Calculated properties

| Compound | Space group | System | Method | Remark | Surface electron affinity [eV] | measured |
|---|---|---|---|---|---|---|
| orthorhombic-I ZrO2 | Pbca | (112) surface, ending in O over 2 O, from the bulk band edges | HSE06 | - | 2.61 | ZrO2 (phase not stated): surface electron affinity 2.4 eV |
| AgBF4 | Pnma | (210) surface, ending in F over F, F and AgBF, from the bulk band edges | HSE06 | - | 3.75 | - |
| tetragonal CuCdF4(1 0 1) | I4/mcm | top layer F, then Cu, from the bulk band edges | HSE06 | - | 3.93 | - |
| monoclinic Bi3AsS6(1 0 -1) | P21/m | top layer S, then Bi, from the bulk band edges | r2SCAN+rVV10 | - | 5.01 | - |
| trigonal CoTiWO6(10-12) | P-31c | top layer 2 O, then 2 O and TiW, from the bulk band edges | r2SCAN+U | - | 4.29 | - |
| monoclinic W2SeTe3 | P2/m | ultrathin sheet, 1L | rVV10 | doubtful | 3.91 | - |
| tetragonal LuCu2O4(2 1 1) | I41/a | top layer LuO2, then Cu3O2, from the bulk band edges | r²SCAN | - | 4.86 | - |
| rhombohedral InAl3P2Sb2(11-20) | R3m | 8.4 Å slab | N12-SX | - | 3.77 | - |